Simulation summary

formula, symmetry, case, theory, remark, result
rhombohedral VRbCl₆, R-3, -, DFT (r2SCAN), -, lowest optical phonon at the zone centre (negative if imaginary) 47.04 cm⁻¹
CaPtMnSi2, I-4m2, -, DFT (PBEsol), -, lowest optical phonon at the zone centre (negative if imaginary) 156.4 cm⁻¹
cubic AlCuAgIr, F-43m, -, SOGGA11, -, lowest optical phonon at the zone centre (negative if imaginary) 118.5 cm⁻¹
rhombohedral ordered Ga₀.₂₅Al₀.₇₅N, R3m, P = 12 GPa, DFT (r2SCAN), -, lowest optical phonon at the zone centre (negative if imaginary) 131.3 cm⁻¹; mean lattice thermal conductivity at 300 K 173.4 W/(m K); lattice thermal conductivity across the c axis at 300 K 219.8 W/(m K); mean lattice thermal conductivity at 300 K with a single isotope of each element 183.0 W/(m K)
monoclinic Zn₃HgS₂Se₂, Pm, -, DFT (LDA), -, lowest optical phonon at the zone centre (negative if imaginary) 30.61 cm⁻¹
cubic Rb₃TeF, Pm-3m, "biaxially strained by +3% in the (001) plane, cell otherwise fixed", hybrid DFT (HSE06), -, lowest optical phonon at the zone centre (negative if imaginary) 39.47 cm⁻¹
rock-salt GaTe, Fm-3m, +0.75% biaxial strain in the (001) plane, PET-MAD-S 1.6 (machine-learned potential), -, lowest optical phonon at the zone centre (negative if imaginary) 52.00 cm⁻¹
tetragonal Ga₂FeTe₄, P-42m, -, PET-OMat-S (machine-learned potential), not the ground state, lowest optical phonon at the zone centre (negative if imaginary) 51.53 cm⁻¹
rhombohedral Al₂B₅N₆P, R3m, -, PET-MAD-S 1.6 (machine-learned potential), -, lowest optical phonon at the zone centre (negative if imaginary) 115.1 cm⁻¹
orthorhombic CaSr₂BaSe₄, Cmmm, +0.75% (010) biaxial strain, DFT (r2SCAN), -, lowest optical phonon at the zone centre (negative if imaginary) 64.95 cm⁻¹; mean electronic relative permittivity 4.818; long-wavelength refractive index (mean over directions) 2.195
monoclinic Al₆InSb₃As₄, C2/m, P = 2 GPa, DFT (PBEsol), -, lowest optical phonon at the zone centre (negative if imaginary) 45.74 cm⁻¹
double perovskite TaAlSr₂O₆, Fm-3m, -, DFT (PBEsol), -, lowest optical phonon at the zone centre (negative if imaginary) -49.04 cm⁻¹; mean electronic relative permittivity 4.386; long-wavelength refractive index (mean over directions) 2.094; birefringence (extraordinary less ordinary index) 0.000